Computed values

r²SCAN run on La2MgCo in P4/mmm finished: per-atom electron population of the occupied La(5d) states = 2.6, band center ε_5d − EF of occupied La states = -1.61 eV, per-atom electron population of the occupied La(4f) states = 0.2, band center ε_4f − EF of occupied La states = -1.10 eV, per-atom electron population of the occupied Co(3d) states = 7.7, band center ε_3d − EF of occupied Co states = -2.00 eV